Simulation summary

* TlSe (space group P6_3/mmc): PBE cell volume (4 atoms) 136.6 Å³, volume per atom 34.14 Å³
* Li3AgSn2O6 (space group P2_1): PBEsol cell volume (Z = 2) 323.4 Å³